Computed values

According to DFT (LDA), trigonal ordered Cd0.5Hg0.5S in P3m1, no. 156 (+1.2% biaxial strain in the (0001) plane) has a strain energy per atom of 1.995 meV atom⁻¹ and an average in-plane stress (tensile positive) of 1.205 GPa.

At the DFT-r2SCAN level, tetragonal Ca2Ag3AuGa4 intermetallic in P-4m2, no. 115 shows a width of the hyperbolic region of 0.00 eV and an avg. Im ε_inter for λ from 800 to 2500 nm of 37.

According to r²SCAN+rVV10, rhombohedral La1 S1 Sb1 Zn1 in R-3m, no. 166 (at 300 K) has a 100 × F_cubic/F_harmonic at classical thermal displacements of 22, a percentage share of four-phonon interactions in the scattering of heat-conducting phonons of 8 and a coherences' conductivity κC as a percentage of total lattice thermal conductivity of 4.

According to DFT-PBEsol, tetragonal MgPt5Sn intermetallic in P4/mmm, no. 123 has a R(589 nm) of 63.05 %, a refractive index at a wavelength of 589 nm of 3.374, an optical constant k at λ = 589 nm of 4.171, a refractive index at a wavelength of 193 nm of 1.451, an optical constant k at λ = 193 nm of 1.673 and a frequency of the lowest Γ-point optical mode (negative values denote imaginary frequencies) of 67.17 cm^-1.

At the r²SCAN+rVV10 level, monoclinic C7H6N4NiS2 in P2_1/c, no. 14 shows an average Bader volume of Ni of 9.5 Å³, an average Bader volume of C of 10.0 Å³, an average Bader volume of N of 14.8 Å³, an average Bader volume of H of 6.1 Å³ and an average Bader volume of S of 27.6 Å³.

At the r²SCAN+D3(BJ) level, a sheet of rhombohedral Hf2TaSe6 (hafnium tantalum selenide) in R-3, no. 148 (2 layers) shows a cleavage energy of 0.41 J/m2.

At the PBEsol+U level, tetragonal TiNbO4 (titanium niobium oxide) in I4_1md, no. 109 shows a maximum e33 over all directions of 1.12 C/m2, a maximum d33 over all directions of 6.2 pC/N, a highest shear-mode piezoelectric charge coefficient of 15.8 pC/N, a magnitude of the hydrostatic piezoelectric coefficient dh of 0.5 pC/N, a maximum longitudinal piezoelectric voltage coefficient of 8.1 mV m/N and a highest electromechanical coupling constant K² (thickness mode) of 0.5 %.

At the DFT-r2SCAN level, monoclinic Ti2Ta2Nb3 intermetallic in C2/m, no. 12 shows a computed band gap with SOC of 0.00 eV.